crystal, symmetry, method, remark, undoped electrical conductivity over relaxation time at 600 K [×10¹⁸ per Ω m s], undoped electrical conductivity over relaxation time at 900 K [×10¹⁸ per Ω m s]
ZnWO4 (zinc tungsten oxide), "P21/c, no. 14", r2SCAN+SOC, "The undoped crystal's own electrons and holes change the coefficient by 10 μV/K or more up to 10¹⁸ per cm³ at 900 K, and the second set's often at heavier doping and lower temperature too. Those values hang on the gap, and on giving electrons and holes the same relaxation time. r2SCAN usually makes a gap too narrow. HSE06 gives these bands a gap of 2.03 eV", 0.00014, 0.0091